{"formula": "MoP4 (molybdenum tetraphosphide)", "sg": "C2/c", "xc": "HSE06 + spin-orbit coupling", "intrinsic carrier conc. (T = 300 K) [cm⁻³]": 5.5e+18, "intrinsic carrier conc. (T = 600 K) [cm⁻³]": 2.2e+19, "intrinsic carrier conc. (T = 900 K) [cm⁻³]": 4.9e+19}
{"formula": "Sr2Bi3", "sg": "Pnna", "xc": "r2SCAN + spin-orbit coupling", "remark": "The undoped crystal's own electrons and holes change the coefficient by 10 μV/K or more up to 10²¹ per cm³ at 300 K, up to 10²¹ at 600 K and up to 10²¹ at 900 K, and the second set's often at heavier doping and lower temperature too. Those values, of which some even have their sign reversed, hang on the overlap, and on giving electrons and holes the same relaxation time. r2SCAN can close a real gap. HSE06 gives these bands no gap", "intrinsic carrier conc. (T = 300 K) [cm⁻³]": 9.5e+20, "intrinsic carrier conc. (T = 600 K) [cm⁻³]": 9.8e+20, "intrinsic carrier conc. (T = 900 K) [cm⁻³]": 1e+21}
{"formula": "Mo3Se4S2", "sg": "P3m1", "xc": "HSE06 + spin-orbit coupling", "intrinsic carrier conc. (T = 600 K) [cm⁻³]": 3.4e+16, "intrinsic carrier conc. (T = 900 K) [cm⁻³]": 8.4e+17}
{"formula": "Ba2Ca2BiAsO", "sg": "I4mm", "xc": "r2SCAN + spin-orbit coupling", "remark": "The undoped crystal's own electrons and holes change the coefficient by 10 μV/K or more up to 10¹⁹ per cm³ at 600 K and up to 10¹⁹ at 900 K, and the second set's often at heavier doping and lower temperature too. Those values hang on the gap, and on giving electrons and holes the same relaxation time. r2SCAN usually makes a gap too narrow. HSE06 gives these bands a gap of 0.39 eV", "intrinsic carrier conc. (T = 300 K) [cm⁻³]": 4.2e+16, "intrinsic carrier conc. (T = 600 K) [cm⁻³]": 1.4e+18, "intrinsic carrier conc. (T = 900 K) [cm⁻³]": 6.6e+18}
{"formula": "monoclinic zinc diarsenide", "xc": "HSE06 + spin-orbit coupling", "intrinsic carrier conc. (T = 600 K) [cm⁻³]": 3.2e+15, "intrinsic carrier conc. (T = 900 K) [cm⁻³]": 1.4e+17}
{"formula": "chalcopyrite In0.5Al0.5As", "xc": "HSE06 + spin-orbit coupling", "intrinsic carrier conc. (T = 900 K) [cm⁻³]": 8.3e+14}
{"formula": "Bi2Sn4Se7", "sg": "C2/m", "xc": "r2SCAN + spin-orbit coupling", "remark": "The undoped crystal's own electrons and holes change the coefficient by 10 μV/K or more up to 10²⁰ per cm³ at 300 K, up to 10²⁰ at 600 K and up to 10²¹ at 900 K, and the second set's often at heavier doping and lower temperature too. Those values, of which some even have their sign reversed, hang on the overlap, and on giving electrons and holes the same relaxation time. r2SCAN can close a real gap. HSE06 gives these bands no gap", "intrinsic carrier conc. (T = 300 K) [cm⁻³]": 3.8e+19, "intrinsic carrier conc. (T = 600 K) [cm⁻³]": 1.2e+20, "intrinsic carrier conc. (T = 900 K) [cm⁻³]": 2.2e+20}
{"formula": "Cu2HgIn2S5", "sg": "Cm", "xc": "r2SCAN + spin-orbit coupling", "remark": "The undoped crystal's own electrons and holes change the coefficient by 10 μV/K or more up to 10¹⁹ per cm³ at 300 K, up to 10²⁰ at 600 K and up to 10²⁰ at 900 K, and the second set's often at heavier doping and lower temperature too. Those values, of which some even have their sign reversed, hang on the gap, and on giving electrons and holes the same relaxation time. r2SCAN can close a real gap", "intrinsic carrier conc. (T = 300 K) [cm⁻³]": 2.3e+18, "intrinsic carrier conc. (T = 600 K) [cm⁻³]": 8.6e+18, "intrinsic carrier conc. (T = 900 K) [cm⁻³]": 2e+19}